Sr2Pb (Pnma) was studied in SevenNet-0 (machine-learned potential) (remark: doubtful: it relaxed to a cell whose proportions differ from the given one's by over 8%), where its volume of the conventional unit cell (Z = 4) equals 486.7 Å³.
monoclinic Sc4AsP3S8Se8 (C2) was studied in PET-OMat-S (machine-learned potential), where its volume of the conventional unit cell (Z = 2) equals 1256 Å³ and its volume per atom equals 26.17 Å³.
monoclinic ordered Al2S2Te0.5Se0.5 (Cm) was studied in r²SCAN+D3(BJ), where its volume of the conventional unit cell equals 449.6 Å³, its number of atoms in the cell equals 20 and its volume per atom equals 22.48 Å³.
Within DFT (r2SCAN), Sr2ZrTiO6 (I4/m) is found to have a volume of the conventional unit cell of 258.0 Å³ and a number of formula units Z of 2.
Within PET-MAD-S 1.6 (machine-learned potential), Al2GeS (I-42d) is found to have a volume of the conventional unit cell of 349.0 Å³ and a number of formula units Z of 4.
Within DFT (r2SCAN), trigonal LiSrY2B3O9 (P321) is found to have a volume of the conventional unit cell of 589.4 Å³ and a number of atoms in the cell of 48.
Within DFT (PBEsol), cubic intermetallic CePt4In (F-43m) is found to have a volume of the conventional unit cell (Z = 4) of 433.6 Å³ and a volume per atom of 18.07 Å³.
Within DFT (r2SCAN), hexagonal intermetallic FeRh3 (P63/mmc) (remark: not the ground state) is found to have a volume of the conventional unit cell of 108.1 Å³, a number of formula units Z of 2 and a volume per atom of 13.51 Å³.